DFT results

When the (010) surface plane of Zr6FeCo5 (space group No. 65) (6.7 Å film) is calculated with PBEsol+DMFT, the Sommerfeld coefficient γ is 36.71 mJ/(mol K²).
We ran PBEsol+DMFT on MgNiN (space group No. 123) and found that its Sommerfeld coefficient γ is 8.829 mJ/(mol K²).
We ran r2SCAN meta-GGA on Cu3ReBr2F6 (space group No. 12) and found that its ΔE_hull is 46 meV/atom, its E_coh is 3.75 eV per atom, its total DOS at the Fermi energy is 0.35 per eV per atom, its Sommerfeld parameter γ from the bare DOS at E_F is 10.0 mJ/(mol K²), its density ρ is 5.13 g/cm³ and its spin-orbit-corrected formation energy per atom is -1.482 eV per atom.
We ran PBEsol+DMFT on CaCo2Sn2 (space group No. 139) and found that its Sommerfeld coefficient γ is 9.040 mJ/(mol K²).
We ran r2SCAN, harmonic on Ti5Re4Al (space group No. 123) and found that its r2SCAN ratio of the top to the bottom of the first phonon gap (1 if gapless) is 1, its zero-point energy E_ZP from r2SCAN phonons is 39.1 meV/atom and its r2SCAN vibrational entropy at 298 K is 280 J/(mol K).
We ran r2SCAN+U on Sr2NiNbO6 (space group No. 87) and found that its ΔE_hull is 8 meV/atom, its total DOS at the Fermi energy is 0.09 per eV per atom, its Sommerfeld parameter γ from the bare DOS at E_F is 2.2 mJ/(mol K²) and its density ρ is 5.82 g/cm³.
We ran PBEsol+DMFT on Zr6VSb2 (space group No. 189) and found that its Sommerfeld coefficient γ is 16.335 mJ/(mol K²).
When Mo3Au2N2 (space group No. 194) is calculated with r2SCAN, quasi-harmonic to first order, at constant pressure, with the electrons' part, if any, the C_p(300 K) from r2SCAN is 157.5 J/(mol K).
When Ti2CuAg (space group No. 99) is calculated with r2SCAN meta-GGA, the ΔE_hull is 29 meV/atom, the E_coh is 4.10 eV per atom, the total DOS at the Fermi energy is 0.58 per eV per atom, the Sommerfeld parameter γ from the bare DOS at E_F is 5.44 mJ/(mol K²) and the density ρ is 7.17 g/cm³.
We ran r2SCAN meta-GGA on Sc4TiAl (space group Cmmm) and found that its ΔE_hull is 73 meV/atom, its E_coh is 4.19 eV per atom, its total DOS at the Fermi energy is 0.96 per eV per atom, its Sommerfeld parameter γ from the bare DOS at E_F is 13.62 mJ/(mol K²) and its density ρ is 3.23 g/cm³.
When stannite Cu2CdSnS4 is calculated with r2SCAN meta-GGA, the minimum optical phonon frequency ω_min at the Γ point (imaginary modes negative) is 59.32 cm^-1, the direction-averaged CLTE at 300 K is 8.673 ppm/°C, the thermodynamic Grüneisen parameter γ_th at 300 K is 1.022, the C_p at 300 K is 185.12 J/(mol K) and the S_298.15 is 271.84 J/(mol K).
We ran r2SCAN meta-GGA on Ba2Ru2Ge2N (space group No. 12) and found that its ΔE_hull is 0.0 meV/atom, its E_coh is 4.79 eV per atom, its total DOS at the Fermi energy is 0.39 per eV per atom, its Sommerfeld parameter γ from the bare DOS at E_F is 6.44 mJ/(mol K²) and its density ρ is 6.70 g/cm³.